Simulation summary

## Ta2O5 in Pmmn, T = 600 K
r2SCAN meta-GGA results
κ_lat (a axis): 4.9 W/mK
κ_lat (b axis): 2.7 W/mK
c-axis phonon thermal conductivity kph: 8.7 W/mK

## MgMnP4O12 in C2/c, at 600 K
r²SCAN+U results
grain-interior phonon thermal conductivity parallel to a at 100 nm grain size: 1.1 W/mK
b-axis lattice thermal conductivity of a single 100 nm grain: 1.3 W/mK
single-grain lattice thermal conductivity κl (c axis, 100 nm grain): 1.2 W/mK